crystal	space group	theory	result
Co5Al	C2/m	r2SCAN meta-GGA	E_above_hull 47 meV/atom; atomization energy per atom 4.67 eV atom⁻¹; total density of states (TDOS) at E<sub>F</sub> 0.86 per eV per atom; unrenormalized Sommerfeld coefficient γ<sub>0</sub> 12.12 mJ/(mol K²); density ρ 7.87 g/cm^3
VTaGeC	P6<sub>3</sub>mc	r2SCAN meta-GGA	E_above_hull 22 meV/atom; atomization energy per atom 6.55 eV atom⁻¹; total density of states (TDOS) at E<sub>F</sub> 0.38 per eV per atom; unrenormalized Sommerfeld coefficient γ<sub>0</sub> 3.60 mJ/(mol K²); density ρ 10.12 g/cm^3; ΔE<sub>f</sub> with SOC -0.522 eV atom⁻¹
Ca6Ag3Sn5	Cm	r2SCAN meta-GGA	E_above_hull 17 meV/atom; atomization energy per atom 3.29 eV atom⁻¹; total density of states (TDOS) at E<sub>F</sub> 0.39 per eV per atom; unrenormalized Sommerfeld coefficient γ<sub>0</sub> 12.9 mJ/(mol K²); density ρ 4.98 g/cm^3; ΔE<sub>f</sub> with SOC -0.620 eV atom⁻¹
BaPd2GaSb	P4/nmm	r2SCAN meta-GGA	E_above_hull 90 meV/atom; atomization energy per atom 3.92 eV atom⁻¹; total density of states (TDOS) at E<sub>F</sub> 0.56 per eV per atom; unrenormalized Sommerfeld coefficient γ<sub>0</sub> 6.60 mJ/(mol K²); density ρ 7.84 g/cm^3; ΔE<sub>f</sub> with SOC -0.790 eV atom⁻¹
Cu<sub>4</sub>Ca<sub>2</sub>As<sub>3</sub>P	P-4m2	r2SCAN meta-GGA	E_above_hull 40 meV/atom; atomization energy per atom 3.75 eV atom⁻¹; total density of states (TDOS) at E<sub>F</sub> 0.32 per eV per atom; unrenormalized Sommerfeld coefficient γ<sub>0</sub> 7.6 mJ/(mol K²); density ρ 5.71 g/cm^3
Mg-Hf-Co-Pt compound MgHfCoPt	F-43m	r2SCAN meta-GGA	E_above_hull 15 meV/atom; atomization energy per atom 5.30 eV atom⁻¹; total density of states (TDOS) at E<sub>F</sub> 0.31 per eV per atom; unrenormalized Sommerfeld coefficient γ<sub>0</sub> 2.88 mJ/(mol K²); density ρ 11.88 g/cm^3; ΔE<sub>f</sub> with SOC -0.679 eV atom⁻¹
yttrium platinum germanide (Y<sub>2</sub>Pt<sub>2</sub>Ge)	C2/c	r2SCAN meta-GGA	E_above_hull 98 meV/atom; atomization energy per atom 5.88 eV atom⁻¹; total density of states (TDOS) at E<sub>F</sub> 0.53 per eV per atom; unrenormalized Sommerfeld coefficient γ<sub>0</sub> 6.25 mJ/(mol K²); density ρ 10.48 g/cm^3; ΔE<sub>f</sub> with SOC -1.165 eV atom⁻¹
LaAu2Ga2	I4/mmm	r2SCAN meta-GGA	E_above_hull 34 meV/atom; atomization energy per atom 4.02 eV atom⁻¹; total density of states (TDOS) at E<sub>F</sub> 0.48 per eV per atom; unrenormalized Sommerfeld coefficient γ<sub>0</sub> 5.70 mJ/(mol K²); density ρ 10.69 g/cm^3; ΔE<sub>f</sub> with SOC -0.743 eV atom⁻¹